Formula & Symmetry & Theory & Magnetic moment per formula unit [μB] \\
\hline
MgVO$_{4}$H$_{2}$ & P2/c, no. 13 & r2SCAN+D3 & 1.00 \\
NbGe & P2$_{1}$3, no. 198 & PBEsol & 0.00 \\